## Ru3Al5 (space group Cmm2)
PBEsol+DMFT results
γ_el: 6.440 mJ/(mol K²)

## AuMoZr2 (space group P4/mmm), [100], [001] shear strain component = +1.5%
PBEsol+DMFT results
γ_el: 7.136 mJ/(mol K²)